First-principles data

Ca3HfRh4 (P4/mmm) was studied in DFT-r2SCAN, where its average net Bader charge per Ca atom equals 1.26 e, its average net Bader charge per Hf atom equals 1.68 e and its average net Bader charge per Rh atom equals -1.36 e. Within DFT-PBEsol, Ge6Ta2Zr (C222) (remark: without LO-TO splitting) is found to have a maximum zone-center phonon frequency (no LO-TO splitting) of 269 1/cm. Rb2AgBrCl3 (Amm2) was studied in r2SCAN+rVV10, where its energy above the hull (EAH) equals 52 meV per atom, its cohesive energy of the solid equals 2.97 eV/atom and its calculated density equals 3.31 g/cc. Within r2SCAN+rVV10, At3Te (C2/m) is found to have an average net Bader charge per Te atom of 0.15 e and an average net Bader charge per At atom of -0.05 e. Bismuth incorporated on the magnesium sublattice in ordered Mg0.125Zn0.875O (P3m1) was studied in r2SCAN, against HSE06's band edges, where its trap depth of the deepest defect level, relative to the nearest band edge equals 0.46 eV. Within r2SCAN+rVV10, AgBr6InSn2 (R3) is found to have a ΔE_f of -0.7 eV/atom. Within r2SCAN+rVV10, Hg2InNaS4 (I-42m) is found to have an effective mass of electrons of 0.16 m_e. Within DFT-r2SCAN, BiCuO3 (Pnma) is found to have a first-neighbor distance r(Cu–O) of 1.80 Å and a first-neighbor distance r(Bi–O) of 2.21 Å.